DFT results

When the (001) facet of stannite-type copper manganese tin selenide (a half-occupied layer of Cu termination above 2 Se, pattern: 1 of 2 that end so, from the bulk band edges) is calculated with r²SCAN, the surface ionization potential (IP) is 4.93 eV.

We ran PET-MAD-S 1.6 (machine-learned potential) on ZrSn2 (space group I4/mcm) (remark: doubtful) and found that its E_form is -0.33 eV/atom.

We ran HSE06 + spin-orbit coupling on mobile holes (h⁺) in tetragonal barium peroxide and found that its thermopower at 600 K for a doping level of 1e+18 cm⁻³ is 840 uV/K, its thermopower at 600 K for a doping level of 1e+19 cm⁻³ is 642 uV/K, its thermopower at 600 K for a doping level of 1e+20 cm⁻³ is 445 uV/K and its thermopower at 600 K for a doping level of 1e+21 cm⁻³ is 257 uV/K.

When Sc3RhGa5 (space group P-62m) is calculated with r²SCAN, the real relative permittivity (n² − k²) at 633 nm is 11 and the optical dielectric constant (imaginary part, 633 nm) is 23.

We ran HSE on Ba2Bi2O2S3 (space group C2/m, No. 12) and found that its calculated VBM–CBM gap is 2.22 eV.

We ran r²SCAN with HSE06 band edges on lanthanum-site platinum (Pt_La) in A-lanthana (in the growth regime where the defect forms most readily) (remark: further charges may be stable) and found that its defect formation energy at the valence band maximum (q = 0) is 2.00 eV, its defect formation energy at the valence band maximum (q = -1) is 3.73 eV and its defect formation energy at the valence band maximum (q = -2) is 7.58 eV.

We ran r²SCAN+rVV10 shifted to the HSE06 gap on Na3Sc2TiTe6 (space group C2/m, No. 12) and found that its index of refraction at 589 nm almost perpendicular to the ab-plane is 2.95, its refractive index at 589 nm for light polarized at 15° to a is 3.66 and its refractive index at 589 nm for light polarized at 16° to b is 3.70.

We ran r²SCAN on the (001) facet of L-LiTa3O8 (O termination above O, from the bulk band edges) and found that its surface electron affinity (EA) is 5.24 eV.

When Co3NiB4 (space group Pm, No. 6) is calculated with r²SCAN, the Bader partial charge averaged over Co sites is 0.26 e, the Bader partial charge averaged over Ni sites is 0.24 e and the Bader partial charge averaged over B sites is -0.25 e.

When Li7Sn3 (space group P2_1/m, No. 11) is calculated with r²SCAN, the N(E_F) is 0.16 per eV per atom.

We ran r²SCAN+U on Sr3Mn2TaO9 (space group P-3m1) and found that its Bader partial charge averaged over Sr sites is 1.63 e, its Bader partial charge averaged over Mn sites is 1.94 e, its Bader partial charge averaged over Ta sites is 2.96 e and its Bader partial charge averaged over O sites is -1.30 e.

We ran r²SCAN shifted to the HSE06 gap on PdPtS2 (space group Pmmm, No. 47) and found that its calculated offset of the absorption onset above the band gap is 0.30 eV, its optical absorption edge at 10 μm⁻¹ (direct transitions only) is 1.97 eV and its theoretical maximum power conversion efficiency of a 0.5 μm thick solar cell from direct absorption is 22.4 %.

We ran r²SCAN+U on Mn2SnF6 (space group P-31m, No. 162) and found that its electron DOS effective mass is 0.72 m_e, its N_C (300 K) is 1.5e+19 per cm³, its energy of the next same-spin conduction band above the lowest conduction band is 1.12 eV, its m_h is 7.1 m_e, its valence band DOS mass is 7.0 m_e and its valence-band effective DOS at 300 K is 4.6e+20 per cm³.

We ran HSE12s on Ba3SrTa2O9 (space group P-3m1, No. 164) (under biaxial strain of +2% in the (0001) plane) and found that its calculated VBM–CBM gap is 4.97 eV.

When RuAsP (space group Pmn2_1, No. 31) (under biaxial strain of +2% in the (001) plane) is calculated with BEEF-vdW, the strain energy per atom is 13.64 meV per atom and the avg. in-plane stress (+ = tension) is 6.705 GPa.

When ThSi2-type barium digermanide (space group I4_1/amd, No. 141) is calculated with PBEsol+SOC, the E_form is -0.57 eV/atom.

We ran r²SCAN+rVV10 with HSE06 band edges on lanthanum-site praseodymium (Pr_La) in LaYTe3 (space group Cmcm, No. 63) (in the growth regime where the defect forms most readily) and found that its defect formation energy at the valence band maximum (q = 0) is 0.06 eV.

We ran r²SCAN on ScTi4Fe5 (space group P4/mmm, No. 123) and found that its elastic stiffness C11 is 387 GPa, its elastic stiffness C12 is 91.3 GPa, its elastic stiffness C13 is 89.1 GPa, its elastic stiffness C33 is 377 GPa, its elastic stiffness C44 is 81.4 GPa and its elastic stiffness C66 is 83.1 GPa.

When the neutral tin vacancy (V_Sn) (site 4 of 4) in Sn5Ge7 (space group P2, No. 3) (24-site supercell) is calculated with LDA, the mean density of states in a window of roughly ±0.4 eV centred on E_F is 0.276 states/eV per atom.

When Sr2GaBi4 (space group I4/mmm, No. 139) is calculated with r²SCAN+rVV10, the unscreened free-carrier plasma energy ħω_p is 6.09 eV, the lowest of the three principal unscreened plasma energies is 2.49 eV, the energy of the lowest plasmon mode is 11.52 eV, the plasmonic quality factor −ε_1/ε_2 at 633 nm is 0.97, the solar absorptance of an opaque sample is 27 % and the daylight transmittance of a 10 nm film is 32 %.

When IrCo2NiGe4 (space group Pm, No. 6) is calculated with LDA, the average volume per atom is 13.4 Å^3/atom.

When Sr6PN2Cl3 (space group C2/m, No. 12) is calculated with r²SCAN+rVV10, the electron occupation of the 3p subshell per phosphorus atom is 5.0, the band center ε_3p − E_VBM of occupied P states is -0.56 eV, the electron occupation of the 2p subshell per nitrogen atom is 4.9, the band center ε_2p − E_VBM of occupied N states is -0.47 eV, the electron occupation of the 3p subshell per chlorine atom is 5.7 and the band center ε_3p − E_VBM of occupied Cl states is -4.99 eV.

We ran HSE on the (001) facet of AgIn5Te8 (space group P-42m, No. 111) (a half-occupied layer of Ag termination above 2 Te, from the bulk band edges) and found that its surface ionization potential (IP) is 5.47 eV.

We ran r²SCAN with HSE06 band edges on O vacancy in Ba2CaMoO6 (space group Fm-3m) (remark: further charges may be stable; The perfect crystal gains by a distortion that a defect or a carrier set off in another calculation, so it is probably unstable at 0 K, and these numbers are for the undistorted form) and found that its number of unpaired spins in charge state +2 is 0.00 and its number of unpaired spins in charge state +1 is 1.

We ran r²SCAN+rVV10 with HSE06 band edges on CaMoO4(001) [I4_1/a] on top of Sr3GeO(010) [Pnma] and found that its valence band lineup (film measured from the substrate) is -4.60 eV and its conduction band lineup (film measured from the substrate) is -0.43 eV.

When double perovskite Ba2NiMoO6 (space group Fm-3m, No. 225) is calculated with HSE, the calculated smallest direct gap is 3.71 eV.

When YRu6As4 (space group P-6m2, No. 187) is calculated with r²SCAN, the elastic stiffness C11 is 362 GPa, the elastic stiffness C12 is 140 GPa, the elastic stiffness C13 is 160 GPa, the elastic stiffness C33 is 317 GPa and the elastic stiffness C44 is 103 GPa.

When La3Ag3Zn (space group C2/m, No. 12) is calculated with r²SCAN, the nearest-neighbour bond length d(Ag–Zn) is 2.63 Å, the minimum Ag–Ag interatomic distance is 2.85 Å, the nearest-neighbour bond length d(La–Ag) is 3.15 Å and the nearest-neighbour bond length d(La–Zn) is 3.18 Å.

When Pb3SSe2 (space group C2/c, No. 15) is calculated with optB88-vdW, the average volume per atom is 29.5 Å^3/atom.

We ran r²SCAN and r²SCAN+rVV10 on Ca2ZnSbP (space group P2_1/m, No. 11) and found that its ε_inf is 9.50, its ε_0 − ε_∞ is 6.81, its optical index n is 3.08, its Δn is 0.517, its below-gap reflectance is 0.260 and its electronic polarizability is 23.2 Å³ per formula unit.

When Cs2RbPbF6 (space group R-3m) is calculated with r²SCAN, the average volume per atom is 24.4 Å^3/atom.

We ran r²SCAN on CoRh4Zn2Ge (space group P4/mmm, No. 123) and found that its principal EFG component V_zz at the Ge site is 0.35 ×10²¹ V/m², its quadrupole asymmetry parameter for germanium is 0.00, its Ge quadrupolar coupling constant C_Q (absolute value) is 1.65 MHz and its maximum germanium nuclear quadrupole resonance (NQR) frequency is 0.275 MHz.